Task: estimate the DFT-r2SCAN result for a (101)-oriented AlZnPt₂ surface (space group P4/mmm, No. 123) (outermost layer half a plane of Zn, subsurface Pt).
Answer: work function 4.9 eV

Q: What does DFT-HSE06 give for U₂O₂Se (space group P3̄m1, No. 164)?
A: The calculated least direct gap is 0.22 eV.

Q: What does r2SCAN+rVV10 give for CrCdF₆ (space group R3̄, No. 148)?
A: The calculated band gap is 0.7 eV.

Task: estimate the r2SCAN+rVV10 shifted to the HSE06 gap result for SbSeBr (space group Pnma, No. 62).
Answer: refractive index at long wavelengths 2.99, electronic permittivity 8.91, refractive index at 589 nm 3.46, birefringence at long wavelengths 0.390, birefringence at 589 nm 0.536 and onset of direct absorption at 1 per μm 2.26 eV

Task: estimate the r2SCAN+rVV10 result for V₂RbPS₁₀ (space group Pc, No. 7).
Answer: electrons per atom (filled shells, Rb 4p) 6.0, band centre from the valence band top (filled shells, Rb 4p) -10.58 eV, electrons per atom (filled shells, V 3d) 3.8, band centre from the valence band top (filled shells, V 3d) -2.08 eV, electrons per atom (filled shells, P 3p) 2.8 and electrons per atom (filled shells, S 3p) 4.4

Q: What does DFT-r2SCAN give for CaMnFeAs2 (space group I-4m2)?
A: The quadrupole coupling size (As) is 41.5 MHz and the highest NQR line (As) is 21.4 MHz.

Q: What does r2SCAN+rVV10 give for ThHTeI (space group R3m, No. 160)?
A: The electron density of states mass is 1.1 m_e, the effective density of conduction states at 300 K is 2.9e+19 per cm³, the distance to the next conduction band is 0.46 eV, the hole mass is 0.99 m_e, the hole density of states mass is 4.1 m_e and the effective density of valence states at 300 K is 2.1e+20 per cm³.

Q: What does r2SCAN+rVV10 with HSE06 band edges give for interstitial O in PrOBr (space group P4/nmm) (remark: further charges may be stable)?
A: The zero phonon line (hole capture at charge -1) is 2.86 eV, the relaxation energy (hole capture at charge -1) is 1.80 eV, the mean phonon energy (hole capture at charge -1) is 16 meV, the lower bound on the Huang Rhys factor (hole capture at charge -1) is 113.9, the classical barrier to nonradiative capture (hole capture at charge -1) is 0.16 eV and the emission peak if radiative (hole capture at charge -1) is 1.06 eV.